{"compound": "Ca2Hf3O8", "space_group": "C2/m", "method": "DFT (r2SCAN)", "one-dimensional r.m.s. amplitude of vibration of calcium atoms at 0 K [Å]": 0.047, "one-dimensional r.m.s. amplitude of vibration of hafnium atoms at 0 K [Å]": 0.029, "one-dimensional r.m.s. amplitude of vibration of oxygen atoms at 0 K [Å]": 0.054}
{"compound": "SrMnO2Cl", "space_group": "Cmcm", "method": "r²SCAN+U", "n-type DOS effective mass [m0]": 11, "conduction band effective density of states N_c at room temperature [cm^-3]": 8.6e+20, "energy separation to the next conduction band of the same spin [eV]": 0.00, "effective mass (holes) [m0]": 5.2, "valence-band density-of-states effective mass [m0]": 15, "effective density of states at the valence band edge at room temperature [cm^-3]": 1.4e+21}
{"compound": "La3O4Br", "space_group": "Cmcm", "method": "DFT (r2SCAN)", "electron effective mass along a [m0]": 0.49, "electron effective mass m_e* along the c direction [m0]": 0.81, "b-axis electron effective mass [m0]": 1.0}
{"compound": "Y8SnAs3Te4", "space_group": "R-3m", "method": "r²SCAN+rVV10", "density of states at the Fermi energy [per eV per atom]": 0.36}
{"compound": "Na2Sr6Rh", "space_group": "Fm-3m", "method": "DFT (r2SCAN)", "color coordinate L*": 81, "CIELAB red-green coordinate a*": 2, "b* coordinate in CIELAB colour space": 14, "chroma (C*_ab)": 14}
{"compound": "Zr2ZnIn(110) slab", "space_group": "P4/mmm", "system": "4.3 Å film", "method": "r²SCAN+D3(BJ)", "average DOS within approximately ±0.2 eV of the Fermi level [states/eV per atom]": 1.603}
{"compound": "ZrSn2S3Se3", "space_group": "P3m1", "system": "+1% biaxial strain in the (0001) plane", "method": "HSE06+D3(BJ)", "minimum optical phonon frequency ω_min at the Γ point (imaginary modes negative) [1/cm]": 25.04}
{"compound": "LaPdF7", "space_group": "P2_1/c", "method": "r²SCAN shifted to the HSE06 gap", "zero-frequency electronic refractive index": 1.67, "high-frequency relative permittivity": 2.78, "index of refraction at 589 nm": 1.70, "Δn (long-wavelength limit)": 0.021, "double refraction for 589 nm light": 0.023, "Abbe no.": 31}
{"compound": "Pt2GeSi", "space_group": "P21/m", "method": "DFT (r2SCAN)", "mean imaginary dielectric constant ε₂ due to interband transitions at wavelengths of 800 to 2500 nm": 20}
{"compound": "La2Pt5Cu5", "space_group": "Pmmm", "method": "DFT (r2SCAN)", "interband contribution to ε_2 at 0.5 eV": 39, "interband contribution to ε_2 at 0.75 eV": 31, "interband contribution to ε_2 at 1 eV": 34, "interband contribution to ε_2 at 1.25 eV": 30, "interband contribution to ε_2 at 1.5 eV": 30, "interband contribution to ε_2 at 2 eV": 25}
{"compound": "Y6MoO12", "space_group": "R-3", "system": "at 300 K", "method": "DFT (r2SCAN)", "median mean free path of heat carriers [nm]": 32, "median group velocity v_g of the heat carriers [km s⁻¹]": 3.4, "median phonon scattering time for heat-carrying modes [ps]": 7.5}
{"compound": "NbWSe2Te2", "space_group": "P3m1", "system": "+1% biaxial strain in the (0001) plane", "method": "rev-vdW-DF2", "mean atomic volume [A^3/atom]": 24.1}
{"compound": "ZnAlSbTe", "space_group": "R3m", "system": "at 300 K", "method": "r²SCAN+rVV10", "median mean free path of heat carriers [nm]": 98, "median group velocity v_g of the heat carriers [km s⁻¹]": 2.1, "median phonon scattering time for heat-carrying modes [ps]": 46}
{"compound": "Co3MnTe4", "space_group": "P-43m", "method": "r²SCAN+U and PBEsol+U", "remark": "signs depend on the cell's orientation", "piezoelectric tensor component e14 [C/m2]": -0.27}
{"compound": "ErNi2B2", "space_group": "C2/c", "method": "DFT (r2SCAN)", "absorption cross section per particle volume (C_abs/V) for a small sphere immersed in water, 400 to 700 nm [μm²/μm³]": 19, "absorption cross section per particle volume (C_abs/V) for a small sphere immersed in water, 700 to 1350 nm [μm²/μm³]": 6.1}
{"compound": "CuNiPtS4", "space_group": "Imma", "method": "r²SCAN with spin–orbit coupling", "orbital moment μ_L of Cu for spins parallel to the a axis [Bohr magnetons]": 0.004, "orbital moment μ_L of Ni for spins parallel to the a axis [Bohr magnetons]": 0.054}
{"compound": "Y5Ag2In", "space_group": "I4/mcm", "method": "DFT (r2SCAN)", "mass density [g/cc]": 5.90}
{"compound": "BaHfSeS2", "space_group": "P4/mmm", "method": "r²SCAN+rVV10", "C11 [GPa]": 167, "C12 [GPa]": 45.2, "C13 [GPa]": 33.9, "C33 [GPa]": 150, "C44 [GPa]": 33.4, "C66 [GPa]": 42.5}
{"compound": "hafnium diselenide (HfSe2)", "space_group": "P-3m1", "system": "temperature: 300", "method": "derived from AMSET without the carriers' screening of phonons (r²SCAN's bands fitted to HSE06's, with spin-orbit coupling), and from the phonons' Boltzmann equation (r²SCAN+rVV10)", "ZT_max (p-type, T = 600 K, κ_ph scaled from 300 K)": 0.11}
{"compound": "Mn3GaC2", "space_group": "P6_3/mmc", "method": "DFT (r2SCAN)", "real permittivity ε′ at 633 nm": 7.5, "imaginary part of the dielectric function at 633 nm": 26}
{"compound": "K2Cr2SnS6", "space_group": "C2/m", "method": "DFT (r2SCAN)", "E_hull [meV/atom]": 0.0, "cohesive energy (E_coh) [eV per atom]": 3.81, "mass density [g/cc]": 3.24, "spin-orbit-corrected formation energy per atom [eV per atom]": -1.111}
{"compound": "HfSSe", "space_group": "P3m1", "system": "-2.4% biaxial strain in the (0001) plane", "method": "HSE06+D3(BJ)", "calculated E_gap [eV]": 0.36}
{"compound": "Sr4HfO6", "space_group": "R-3c", "system": "p-type conduction", "method": "HSE06 with spin–orbit coupling", "remark": "The holes are so heavy that they may hop rather than move in bands, which the calculation assumes", "peak τ-scaled power factor σS²/τ at room temperature [×10¹⁰ W/(m K² s)]": 11, "peak τ-scaled power factor σS²/τ at 600 K [×10¹⁰ W/(m K² s)]": 16, "peak τ-scaled power factor σS²/τ at 900 K [×10¹⁰ W/(m K² s)]": 18}
{"compound": "Sr3Ga4", "space_group": "Cmcm", "method": "DFT (r2SCAN)", "density of states at the Fermi energy [per eV per atom]": 0.55}